Calculations on orthorhombic Ce3 Ni1 Pb2 Pt2 Sn1 [#38] with DFT-r2SCAN yield a magnetisation of 0.17 T and a spin polarisation at Fermi level of 42 %.

Calculations on hexagonal Ni1 Pb3 Tb5 [#193] with DFT-r2SCAN yield an elastic constant (C11) of 126 GPa, an elastic constant (C12) of 48.2 GPa, an elastic constant (C13) of 37.8 GPa, an elastic constant (C33) of 84.4 GPa and an elastic constant (C44) of 33.8 GPa.

With DFT-HSE06, we obtain for KNaSrSn [F-43m] (remark: doubtful: it includes the strain energy of another functional's geometry) an energy of formation of -0.3 eV per atom.

With r2SCAN+U, we obtain for monoclinic Li2 Ni5 O10 [#12] a Curie temperature of 8.5 K, a mean field temperature of 18 K, a Curie Weiss temperature of 18 K, a magnon bandwidth of 19 meV, a spin wave stiffness of 12 meV Å² and an exchange stiffness of 0.06 pJ/m.